When AlN (P42/mnm, tetragonal) is calculated with DFT-LDA, the net moment per formula unit is 0.00 μB.
We ran r²SCAN on SrYAgSe3 (Cmcm, orthorhombic) and found that its net moment per formula unit is 0.00 μB.
When TlGeI3 (R3m) is calculated with optB86b-vdW, the net moment per formula unit is 0.00 μB.
We ran r²SCAN+U on Cu2NiSnO4 (P2/m, monoclinic) and found that its net moment per formula unit is 0.00 μB.
We ran HSE06+D3 on DyBiTe3 (R3m, rhombohedral) (remark: 4f moments left out) and found that its net moment per formula unit is 0.00 μB.
We ran GGA-PBE on CoCu3 (Cmmm, orthorhombic) (remark: another spin order may be lower) and found that its net moment per formula unit is 1.33 μB.
When BaGe2 (P-3m1, trigonal) is calculated with r²SCAN, the net moment per formula unit is 0.00 μB.
We ran r²SCAN on CaThMn4Ge4 (Cmmm, orthorhombic) and found that its net moment per formula unit is 0.00 μB.